Ca2AgZn4Ge3 (space group P-4m2, No. 115)
functional: r2SCAN meta-GGA
product of resistivity and electron mean free path along the least favourable axis: 47.2 ×10⁻¹⁶ Ω m²

magnesium peroxide (MgO2) (space group Pa-3, No. 205), arsenic replacing magnesium, 1/16 substitution
functional: HSE06 hybrid DFT
remark: doubtful: the cell's symmetry or starting geometry may have kept it from a lower structure
largest single-site spin moment (m_max): 0.067 Bohr magnetons

NiAl(110) on top of rhombohedral trifluoride-structured AlF3(01−12)
functional: r²SCAN+rVV10
remark: this method failed a lab check: a work of adhesion's change between two substrates
work of separation (WoS): 0.41 J/m²
Wad (capped at 2γ_metal): 0.41 J/m²
θc: 143 °

C12H8FeN10 (space group C2/m)
functional: r²SCAN + SOC
intrinsic electron or hole concentration at 900 K: 5.5e+16 cm^-3

Ti2Pt2GeSi (space group R3m), -3% biaxial strain in the (0001) plane, other dimensions held
functional: HSE06 hybrid DFT
calculated Eg^dir: 2.102 eV

YMnInSe3 (space group P21/m, No. 11)
functional: r²SCAN+rVV10
root-mean-square displacement of yttrium atoms along a at 298 K: 0.122 angstrom
r.m.s. amplitude of vibration of yttrium parallel to the b axis at 298 K: 0.091 angstrom
u_rms of Y along c at 298 K: 0.126 angstrom
root-mean-square displacement of manganese atoms along a at 298 K: 0.177 angstrom
r.m.s. amplitude of vibration of manganese parallel to the b axis at 298 K: 0.108 angstrom
u_rms of Mn along c at 298 K: 0.144 angstrom

Mn2Ga4O9 (space group C2/c, No. 15)
functional: HSE06 hybrid DFT
calculated bandgap: 2.8 eV

Hf3Pd2AuAl3 (space group P-62m)
functional: r2SCAN meta-GGA
unscreened Drude plasma energy: 2.94 eV
smallest eigenvalue of the unscreened plasma frequency tensor: 2.03 eV
lowest-energy plasmon: 15.96 eV
solar-weighted absorptance of an optically thick sample: 42 %
VLT (10 nm film): 22 %
hyperbolic bandwidth: 0.00 eV

Zr4RhCu (space group Cmmm)
functional: r2SCAN meta-GGA
formation energy from the elements: -0.4 eV atom⁻¹

Ca3LaSn2 (space group Pmc21, No. 26)
functional: r2SCAN meta-GGA
magnetization: 0.058 T
spin polarization at EF: 90 %

Ni2Co3V3B9N9Cl16 (space group P3m1, No. 156)
functional: r²SCAN+rVV10
remark: the magnetic order is undecided
largest local moment: 2.62 Bohr magnetons
magnetization: 0.07 T
FM stabilisation energy against the most favourable competing order: -19.2 meV per magnetic atom

BaPt2Au (space group R-3m, No. 166)
functional: r2SCAN meta-GGA
Vzz at the Ba nucleus: -14.0 ×10²¹ V/m²
barium electric field gradient (EFG) asymmetry parameter: 0.00
magnitude of e²qQ/h at the Ba site: 79.9 MHz
position of the highest-frequency peak in the barium NQR spectrum: 39.9 MHz

Ni3Zn5 (space group Cmmm, No. 65)
functional: r2SCAN meta-GGA
absorption cross section per unit volume of a small sphere in water from 400 to 700 nm: 18 μm²/μm³
absorption cross section per unit volume of a small sphere in water from 700 to 1350 nm: 5.4 μm²/μm³

YInN2 (space group Pna21)
functional: HSE06 hybrid DFT
calculated bandgap: 2.6 eV

C8H20Cl3NPd (space group Immm)
functional: r²SCAN+rVV10
mean atomic volume: 10 Å³ per atom

GdScO3(110)/BeO(0001)A
functional: r²SCAN+rVV10 with HSE06 band edges
remark: 4f levels left out
valence band discontinuity ΔEv (positive if higher in GdScO3): 0.491 eV
conduction band discontinuity ΔEc (positive if higher in GdScO3): -2.82 eV